First-principles data

We ran HSE06 with r2SCAN's spin-orbit shift on the 2D heterostructure Bi₂Te₂Se/MoTe₂ (remark: unreliable, as it has next to no gap) and found that its theoretical band gap Eg of MoTe₂ is 1.37 eV.

When the 2D heterostructure Sb₂Te₂Se/SnS is calculated with HSE06 with r2SCAN's spin-orbit shift, the theoretical band gap Eg of SnS is 2.13 eV and the theoretical band gap Eg of Sb₂Te₂Se is 0.762 eV.

When the 2D heterostructure PdS₂/In2Se3-up is calculated with HSE06 with r2SCAN's spin-orbit shift, the theoretical band gap Eg of In₂Se₃-up is 1.50 eV and the theoretical band gap Eg of PdS₂ is 2.21 eV.

We ran HSE06 with r2SCAN's spin-orbit shift on the 2D heterostructure HfSSe/WTeSe and found that its theoretical band gap Eg of WTeSe is 1.493 eV and its theoretical band gap Eg of HfSSe is 1.411 eV.

When the 2D heterostructure SnSe₂/W₀.₅Mo₀.₅Te₂ is calculated with HSE06 with r2SCAN's spin-orbit shift (remark: unreliable, as it has next to no gap), the theoretical band gap Eg of W0.5Mo0.5Te2 is 1.29 eV and the theoretical band gap Eg of SnSe₂ is 1.45 eV.

When BiOCl on InSe is calculated with HSE06 with r2SCAN's spin-orbit shift, the theoretical band gap Eg of InSe is 2.39 eV and the theoretical band gap Eg of BiOCl is 3.51 eV.

When ZrSe2 on ZrS2 is calculated with HSE06 with r2SCAN's spin-orbit shift, the theoretical band gap Eg of ZrS₂ is 1.98 eV and the theoretical band gap Eg of ZrSe₂ is 1.08 eV.